First-principles data

r2SCAN+rVV10 gives trigonal Pr₂O₃(0001) with a zircon-type HfSiO₄(100) overlayer a work of separation of 1.95 J/m², a shortest distance across of 2.01 Å and an interface dipole of 1.40 eV.
r2SCAN+rVV10 gives cubic BP(110) with a cubic Y₂O₃(110) overlayer a work of separation of 1.04 J/m², a shortest distance across of 1.44 Å and an interface dipole of -2.46 eV.
r2SCAN+rVV10 gives α2-Ti₃Al(0001) with a MAX-phase V₂GaC(0001) overlayer a work of separation of 5.23 J/m², a shortest distance across of 2.74 Å and a contact potential of 0.55 eV.
r2SCAN+rVV10 predicts that rhombohedral CuAlO₂(011̄2) with a fcc Cu(100) overlayer (remark: this method failed a lab check: work of separation) has a work of separation of 1.34 J/m².
r2SCAN+rVV10 gives orthorhombic ScAlO₃(100) with a tetragonal AlInAs₂(100) [zincblende (110)] overlayer a work of separation of 0.77 J/m², a shortest distance across of 1.81 Å and an interface dipole of 1.69 eV.
r2SCAN+rVV10 predicts that orthorhombic SrHfO₃(001) with a cubic PtSn₂(110) overlayer (remark: this method failed a lab check: work of separation) has a work of separation of 0.790 J/m².
r2SCAN+rVV10 gives cubic CoCr₂O₄(110) with a cubic InAs(110) overlayer a work of separation of 1.26 J/m², a shortest distance across of 2.14 Å and an interface dipole of -0.12 eV.
r2SCAN+rVV10 gives R-3c AlF3(01-12) on P-3m1 BaMg2Bi2(10-11), fit 3 a work of separation of 0.544 J/m², a shortest distance across of 1.96 Å and an interface dipole of 0.511 eV.
r2SCAN+rVV10 gives cubic Ca₃BiN(110) with a cubic BAs(110) overlayer a work of separation of 0.738 J/m² and a shortest distance across of 2.98 Å.
r2SCAN+rVV10 predicts that rhombohedral Cs₂O(0001) with a cubic SrO(100) overlayer has a work of separation of 0.246 J/m², a shortest distance across of 3.45 Å and an interface dipole of 0.0242 eV.
r2SCAN+rVV10 predicts that Fm-3m KI(100) on F-43m GaAs(100), fit 2 has a work of separation of 0.253 J/m², a shortest distance across of 2.86 Å and an interface dipole of -0.934 eV.
r2SCAN+rVV10 gives monoclinic Sb₂AsS₂(201̄) with a tetragonal ZrO₂(001) overlayer a work of separation of 0.39 J/m², a shortest distance across of 2.74 Å and an interface dipole of 0.03 eV.
r2SCAN+rVV10 gives hexagonal WSe₂(0001) with a hexagonal ZnO(0001)B overlayer, fit 2 a work of separation of 0.609 J/m² and a shortest distance across of 2.76 Å.
r2SCAN+rVV10 predicts that cubic Sc₂O₃(110) with a cubic NaCl(100) overlayer has a work of separation of 0.580 J/m², a shortest distance across of 2.24 Å and an interface dipole of 0.286 eV.
r2SCAN+rVV10 predicts that rhombohedral ZnSnF₆(011̄2) with a hexagonal GaN(112̄0) overlayer has a work of separation of 1.60 J/m², a shortest distance across of 1.88 Å and an interface dipole of -2.87 eV.
r2SCAN+rVV10 gives Fm-3m Pd(111) on Im-3m Ta(100), fit 2 a work of separation of 5.25 J/m², a shortest distance across of 2.46 Å and a contact potential of 1.43 eV.